Computed values

Compound & Space group & System & Method & Remark & Result \\
\hline
Wadsley–Roth Nb$_9$O$_{25}$P & I$\bar{4}$ & native Nb interstitial & r2SCAN with HSE06 band edges & further charges may be stable; By its imaginary polar vibration the perfect crystal would distort at 0 K, and these numbers are for the undistorted form & ZPL (h⁺ capture at q = +4) 2.98 eV; lattice relaxation energy for hole capture by the +4 charge state 0.97 eV; average phonon energy ⟨ħω⟩ for hole trapping at a defect of charge +4 71 meV; lower limit on the Huang–Rhys factor for hole capture by a center of charge +4 13.6; classical barrier for nonradiative hole capture in charge state +4 1.05 eV; photoluminescence peak energy for radiative recombination of a valence-band hole with the defect in charge state +4 2.02 eV \\
CsYVCl6 & P312 & - & r2SCAN+U+rVV10 & - & d$_{NN}$(V–Cl) 2.51 Å; d$_{NN}$(Y–Cl) 2.64 Å; d$_{NN}$(Cs–Cl) 3.42 Å \\
monoclinic CuF$_6$Pd$_2$ & C2/c & - & r2SCAN + SOC & - & Cu orbital moment for magnetization along the b axis 0.026 μ_B; m$_{orb}$(Cu) for M ∥ [0.77 0 1] 0.029 μ_B \\
tetragonal CuGaNi$_2$ & P4/mmm & shear strain of +6.75% between the [110] and [001] directions & WC & doubtful & avg. Fermi velocity v$_F$ 3.827 10⁵ m/s \\